{"compound": "Zr₅Ge₃ in contact with aluminum phosphide (001)", "method": "DFT-r2SCAN", "interfacial energy γ [J/m^2]": 0.53}